Calculated properties

r2SCAN meta-GGA gives W substituting for V in tetragonal LaVO4 (I41/amd) (12.5% W) a cell length a of 7.478 Å, a c of 6.586 Å, an average nearest-neighbor distance at the 4-coordinate dopant site of 1.776 Å and a per-atom volume change ΔV/V0 of 0.947 %.
the study of doping limits (r2SCAN, against HSE06's band edges) gives Ca4(CN2)N2 (Pnma) an n-type pinning energy below the CBM of 0.04 eV and a lowest Fermi level attainable by p-type doping, referenced to the VBM of 0.51 eV.
r2SCAN+rVV10 predicts that Ca6Se5S (C2/m, monoclinic) has an electron effective mass mn* (density of states) of 1.0 m0, an effective density of states at the conduction band edge at 300 K of 2.6e+19 per cm³, a spacing of the two lowest CBs of 0.62 eV, an effective mass of holes of 0.77 m0, a m*_DOS,h of 1.4 m0 and an effective density of states in the valence band at 300 K of 4.1e+19 per cm³.
r2SCAN+U predicts that Mg2VO3 (P-3m1) (at 300 K) has a phonon frequency below which 50% of the heat is carried of 179 cm^-1 and a phonon frequency below which 90% of the heat is carried of 344 cm^-1.
r2SCAN+U+rVV10 predicts that TiBrCl (Pmn21, orthorhombic) has a Curie-Weiss temperature θCW of -147 K.
DFT (PBEsol) gives a phosphorus dopant on an oxygen site (P_O) in Ba2PtInO6 (Fm-3m, cubic) (1 in every 24 substituted) a D(E) averaged from about 0.4 eV below to about 0.4 eV above EF of 0.505 states/eV per atom.
r2SCAN meta-GGA gives SrFeCoP2 (I-4m2) a reflectance (λ = 450 nm) of 36 %, a reflectance (λ = 550 nm) of 43 %, a reflectance (λ = 633 nm) of 47 % and a reflectance (λ = 650 nm) of 47 %.
r2SCAN+U gives CaLaCrMoO6 (Pc) a theoretical Eg^dir of 1.34 eV.